Within r2SCAN, a (010) slab of CaO₃ [Aea2, No. 41] is found to have a surface energy of 0.68 J/m².
The (100) surface of WRhPtNi [I-4m2] (3.8 Å film) was studied in HSE06 (remark: doubtful: it includes the strain energy of another functional's geometry), where its surface energy equals 2.70 J/m².